Formula & Space group & System & Functional & Remark & Result & lab value \\
\hline
amorphous Ge28Ga26Se46 & - & - & r2SCAN+rVV10 & a learned potential made the glass & mass density (ρ) 4.897 g/cm^3; modulus of elasticity in tension 45.626 GPa; average CN 3.323; mean nearest-neighbour bond distance 2.471 angstrom; energy of formation -0.324 eV atom⁻¹ & - \\
CaPt$_{2}$InSn & P4/nmm, no. 129 & - & r2SCAN meta-GGA & - & volume per atom 22 Å³ per atom & - \\
YTaN$_{2}$ & P6$_{3}$/mmc, no. 194 & - & r2SCAN meta-GGA & - & reflectance (λ = 450 nm) 52 %; reflectance (λ = 550 nm) 47 %; reflectance (λ = 633 nm) 48 %; reflectance (λ = 650 nm) 48 % & - \\
Li3In2 & R-3m & -0.5% biaxial strain in the (0001) plane & DFT (PBEsol) & - & density of states within about 0.2 eV of the Fermi energy 0.205 states/eV per atom; E$_{strain}$ 0.449 meV per atom; ⟨σ$_{∥}$⟩ (tension positive) -0.532 GPa & - \\
KMnO4 & Pnma & holes & HSE06+SOC & The holes are so heavy that they may hop rather than move in bands, which the calculation assumes & largest ratio of power factor to scattering time at 300 K 11 ×10¹⁰ W/(m K² s); largest ratio of power factor to scattering time at 600 K 14 ×10¹⁰ W/(m K² s); largest ratio of power factor to scattering time at 900 K 14 ×10¹⁰ W/(m K² s) & - \\
RbPbNbS$_{4}$ & P2$_{1}$/m, no. 11 & - & r2SCAN+rVV10 shifted to the HSE06 gap & - & refractive index at 589 nm approximately along c* 2.49; refractive index n$_{b}$ at 589 nm 2.57; index of refraction at 589 nm along a principal axis tilted 3° from a 2.75 & - \\
trigonal lithium actinium palladium germanide LiAcPd2Ge2 & P-3m1 & - & r2SCAN meta-GGA & - & Ge NQCC (absolute value) 19.2 MHz; highest nuclear quadrupole resonance frequency of germanium 3.20 MHz & - \\
Ca$_{5}$Cu$_{2}$Ag & I4/mcm, no. 140 & - & r2SCAN meta-GGA & - & bare intraband plasma frequency ħω_p 3.29 eV; minimum principal-axis bare plasma energy ħω_p,min 3.07 eV; energy of the lowest plasmon mode 10.10 eV; plasmonic figure of merit −ε′/ε″ at 633 nm 1.5; percentage of solar radiation absorbed by an opaque slab 28 %; T$_{lum}$ (film thickness 10 nm) 50 % & - \\
Ba$_{2}$MgTaO$_{6}$ & Fm$\bar{3}$m, no. 225 & - & r2SCAN meta-GGA & - & bulk modulus B 127 GPa & - \\
WMoTe3Se & P-6m2 & at 300 K & r2SCAN+rVV10 & - & wavenumber below which vibrational modes carry 50% of the heat current 56 cm-1; wavenumber below which vibrational modes carry 90% of the heat current 94 cm-1 & - \\
monoclinic wolframite ScNbO$_{4}$ & - & Sc interstitial & HSE06 hybrid DFT & - & FWHM at 300 K of the luminescence from hole capture by a centre of charge +2 0.67 eV & - \\
Mn$_{6}$Ga$_{2}$CN & Fm$\bar{3}$m, no. 225 & - & r2SCAN meta-GGA & - & N NQCC (absolute value) 0.103 MHz; highest nuclear quadrupole resonance frequency of nitrogen 0.077 MHz & - \\
Zn$_{3}$CoS$_{4}$ & P$\bar{4}$3m, no. 215 & - & r2SCAN meta-GGA & - & magnetic moment per atom 0.0 μB per atom & - \\
SrThP$_{2}$S$_{8}$ & P4$_{2}$/mbc, no. 135 & for T = 600 K & r2SCAN+rVV10 & - & cubic-to-harmonic force ratio in percent at classical thermal displacements 23; percentage of the inverse lifetime of heat-carrying phonons due to four-phonon collisions 15; off-diagonal contribution to lattice thermal conductivity in percent 19 & - \\
ordered Cd$_{0.25}$Zn$_{0.75}$Te & P$\bar{4}$3m, no. 215 & - & r2SCAN+SOC & - & intrinsic electrical conductivity divided by the relaxation time at 900 K 0.0011 ×10¹⁸ per Ω m s & - \\
Sr$_{2}$Nb$_{2}$O$_{7}$ & Cmc2$_{1}$, no. 36 & - & r2SCAN meta-GGA & - & m$_{e}$* along a 0.65 mₑ; electron effective mass m$_{e}$* along the c direction 2.2 mₑ; effective electron mass in the b direction 5.7 mₑ & - \\
amorphous TaLaNbO$_{x}$ (Ta:La:Nb = 50:25:25) & - & - & r2SCAN+rVV10 & a learned potential made the glass & harmonic lattice specific heat C$_{V}$ at 100 K 0.150 J/(g K); harmonic lattice specific heat C$_{V}$ at 150 K 0.217 J/(g K); harmonic lattice specific heat C$_{V}$ at 200 K 0.267 J/(g K); harmonic lattice specific heat C$_{V}$ at 250 K 0.304 J/(g K); harmonic lattice specific heat C$_{V}$ at 300 K 0.332 J/(g K); harmonic lattice specific heat C$_{V}$ at 400 K 0.369 J/(g K) & - \\
BiCoF$_{6}$ & P$\bar{1}$, no. 2 & - & r2SCAN+U and HSE06 & - & frequency of the strongest IR mode 431 cm-1; highest infrared intensity among the vibrational modes 881 km/mol; combined IR intensity of all vibrational modes 3954 km/mol; maximum polar-mode LO frequency ω$_{LO}$ 598 cm-1 & - \\
orthorhombic NdCoO$_{3}$ & Pnma, no. 62 & - & r2SCAN+U & - & per-axis rms displacement of Nd atoms from equilibrium at 0 K 0.031 angstrom; per-axis rms displacement of Co atoms from equilibrium at 0 K 0.033 angstrom; per-axis rms displacement of O atoms from equilibrium at 0 K 0.054 angstrom & - \\
Li5TaO5 & C2/m & - & r2SCAN meta-GGA & - & per-axis rms displacement of Li atoms from equilibrium at 298 K 0.107 angstrom; per-axis rms displacement of Ta atoms from equilibrium at 298 K 0.060 angstrom; per-axis rms displacement of O atoms from equilibrium at 298 K 0.085 angstrom & - \\
Nb$_{2}$Ag & I4/mcm, no. 140 & cell parameters taken from Nb$_{2}$Pd & HISS & doubtful: the average over energy may be far from the value at the Fermi level itself, and can even change the other way & density of states within about 0.2 eV of the Fermi energy 0.786 states/eV per atom & - \\
Mo5B6 & Cmmm & - & r2SCAN meta-GGA & - & nearest-neighbour B–B distance 1.80 angstrom; Mo–B nearest-neighbor distance 2.29 angstrom & - \\
NaHf$_{2}$VF$_{11}$ & C2/m, no. 12 & - & r2SCAN+U & - & Hf–F nearest-neighbor distance 1.95 angstrom; V–F nearest-neighbor distance 2.08 angstrom; Na–F nearest-neighbor distance 2.20 angstrom & - \\
3R-CaSi$_{2}$ & R$\bar{3}$m, no. 166 & - & r2SCAN meta-GGA & - & orientation-averaged linear CTE (100 K) 4.2 ×10⁻⁶ K⁻¹; orientation-averaged linear CTE (200 K) 7.8 ×10⁻⁶ K⁻¹; orientation-averaged linear CTE (300 K) 9.1 ×10⁻⁶ K⁻¹; orientation-averaged linear CTE (400 K) 9.6 ×10⁻⁶ K⁻¹; orientation-averaged linear CTE (500 K) 9.9 ×10⁻⁶ K⁻¹; orientation-averaged linear CTE (700 K) 10.1 ×10⁻⁶ K⁻¹ & - \\
LaCuGe$_{2}$ & Cmcm, no. 63 & - & r2SCAN meta-GGA & - & unscreened plasma energy ħω_pl 3.6 eV; root-mean-square Fermi velocity 0.60 ×10⁶ m/s; total density of states at E$_{F}$ (spin up + spin down) 0.27 per eV per atom; electron-phonon coupling parameter λ$_{ep}$ 0.40; electron–phonon transport coupling constant λ$_{tr}$ 0.41; median phonon energy weighted by α_tr²F(ω)/ω 11 meV & - \\
GaS & R3m, no. 160 & - & RPA@r2SCAN & - & ΔE$_{f}$ -0.9 eV atom⁻¹ & GaS (P63/mmc): formation enthalpy -209.3 kJ/mol (298 K) \\
Fr$_{2}$PdBr$_{5}$ & P4/mmm, no. 123 & - & r2SCAN+rVV10 & - & 4d-projected electron count per Pd site in the occupied bands 8.7; Pd 4d-band center vs. VBM (occupied states) -3.32 eV; 4p-projected electron count per Br site in the occupied bands 5.4; Br 4p-band center vs. VBM (occupied states) -2.26 eV & - \\
ScTaC$_{2}$ & R$\bar{3}$m, no. 166 & - & DFT (PBEsol) & without LO-TO splitting & maximum zone-center phonon frequency (no LO-TO splitting) 715 cm-1 & - \\
Ti$_{8}$C$_{3}$O$_{3}$N & R$\bar{3}$m, no. 166 & - & r2SCAN meta-GGA & - & bare intraband plasma frequency ħω_p 3.30 eV; minimum principal-axis bare plasma energy ħω_p,min 2.63 eV; energy of the lowest plasmon mode 11.66 eV; plasmonic figure of merit −ε′/ε″ at 633 nm 0.31; percentage of solar radiation absorbed by an opaque slab 40 %; T$_{lum}$ (film thickness 10 nm) 33 % & - \\
Ag(100) (Fm$\bar{3}$m)/Rb$_{2}$PtC$_{2}$(10$\bar{1}$0) (P$\bar{3}$m1) interface & - & - & r2SCAN+rVV10 & this method failed a lab check: work of separation & work of interfacial separation 0.385 J/m^2 & - \\
wurtzite InN & - & shear strain of +1.5% between the [11$\bar{2}$0] and [1$\bar{1}$00] directions & MACE-MPA-0 (machine-learned potential) & - & E$_{strain}$ 0.576 meV per atom; τ$_{shear}$ 0.761 GPa & - \\
CuMg$_{5}$O$_{6}$ & C2/m, no. 12 & - & r2SCAN meta-GGA & - & effective electron mass in the b direction 5.5 mₑ; m$_{e}$* at 31° from the (100) plane normal 23 mₑ & - \\